Formula; Space group; Method; Remark; κL,max/κL,min (r2SCAN, 300 K); Lowest directional κL at 300 K (r2SCAN) [W/(m K)]; Average lattice thermal conductivity at 300 K from the Boltzmann transport equation with r2SCAN [W/(m K)]
V2Si2O7; No. 2; Boltzmann equation in r2SCAN; without scattering by spins; 1.04; 6.92; 7.04